TaNbO$_5$ [Pm, #6]
functional: PET-OMAD-S (machine-learned potential)
cell volume V (Z = 1): 96.38 Å³
volume per atom: 13.77 Å³

Pb$_2$ScNbO$_6$ (PSN) [P4/mmm, #123]
functional: r²SCAN
cell volume V: 134.9 Å³
number of formula units Z: 1

ordered In$_{0.5}$Ga$_{0.5}$Se [Pmn2$_1$, #31]
functional: MACE-MPA-0+D3(BJ) (machine-learned potential)
cell volume V (16 atoms): 436.6 Å³

SrAgZn2Ga [Imm2]
functional: WC
cell volume V (10 atoms): 205.7 Å³

TaIr2Ge2 [Pnnm]
functional: r²SCAN
cell volume V: 313.6 Å³
number of formula units Z: 4
volume per atom: 15.68 Å³

AuIn2Sn2Sb [R-3m]
functional: r²SCAN
cell volume V (hexagonal axes, 18 atoms): 462.9 Å³

PbTiO$_2$S [P4/mmm, #123]
functional: GGA-PBEsol
cell volume V: 75.50 Å³
number of atoms in the cell: 5

pyrite-type ruthenium diselenide
functional: r2SCAN+rVV10
cell volume V: 211.5 Å³
number of atoms in the cell: 12
volume per atom: 17.63 Å³

Ti$_4$Ag$_3$Au$_5$ [I4mm, #107]
functional: GGA-PBEsol
cell volume V (24 atoms): 400.4 Å³

Ta$_2$V$_3$Ge [R-3m, #166]
functional: GGA-PBEsol
cell volume V (hexagonal axes): 263.5 Å³
number of formula units Z: 3

Si$_7$C [P-43m, #215]
functional: PET-OMAD-S (machine-learned potential)
cell volume V (Z = 1): 137.5 Å³
volume per atom: 17.18 Å³

Ga$_2$F$_3$ [C2/m, #12]
functional: AM05
cell volume V (20 atoms): 291.6 Å³

AlB$_3$N$_2$P$_2$ [Pmm2, #25]
functional: PBE+D3(BJ)
cell volume V (Z = 1): 101.1 Å³

K$_2$Li$_3$I$_5$ [C2/m, #12]
functional: GGA-PBEsol
cell volume V: 666.8 Å³
number of formula units Z: 2

hcp argon
functional: r2SCAN+D3(BJ)
remark: doubtful: two programs disagree under rVV10
cell volume V (2 atoms): 74.26 Å³

WOF$_4$ (tungsten(VI) oxytetrafluoride) [P-1, #2]
functional: r²SCAN
cell volume V: 353.0 Å³
number of atoms in the cell: 24

LaGaTe2 [Pmc21]
functional: r2SCAN+rVV10
cell volume V: 244.1 Å³
number of formula units Z: 2

InW [Pm-3m, #221]
functional: LDA
cell volume V: 34.30 Å³
number of formula units Z: 1
volume per atom: 17.15 Å³

Pt$_4$GeSi [P4/mmm, #123]
functional: AM05
cell volume V: 94.73 Å³
number of formula units Z: 1

InAlP$_2$ [P3m1, #156]
functional: GGA-PBE
cell volume V: 94.17 Å³
number of formula units Z: 1

CsSr$_2$Nb$_3$O$_{10}$ [P4/mmm, #123]
functional: HSE
cell volume V (16 atoms): 239.0 Å³
volume per atom: 14.94 Å³

MgGeAs$_2$ (magnesium germanium diarsenide) [I-42d, #122]
functional: PET-MAD-S 1.6 (machine-learned potential)
cell volume V (16 atoms): 396.8 Å³

Ti6In2C [P4/mmm]
functional: r²SCAN
cell volume V: 147.5 Å³
number of formula units Z: 1

Mn$_4$AgAl$_3$ [P4/mmm, #123]
functional: GGA-PBEsol
cell volume V: 99.36 Å³
number of formula units Z: 1